Simulation summary

With r²SCAN+rVV10, we obtain for BaPbSn in P2/m a magnetic moment per atom of 0.0 μ_B/atom.

With PBEsol with spin–orbit coupling, we obtain for W2N in #194 a superconducting energy gap of 0.20 meV, a superconducting gap spread of 62 %, a London penetration length of 50 nm, a coherence length ξ of 310 nm, an electronic specific heat coefficient γ including electron-phonon enhancement of 5.6 mJ/(K² mol of formula units) and a DOS at E_F summed over both spin channels of 0.53 per eV per atom.